Calculated properties

1. Li₄Rh₂B in I4/mmm: DFT-r2SCAN unit cell volume (14 atoms) 228.5 Å³
2. magnesium orthogermanate in I-42d: rigid-ion Morse (force field) unit cell volume 346.0 Å³, number of formula units Z 4, volume per atom 12.36 Å³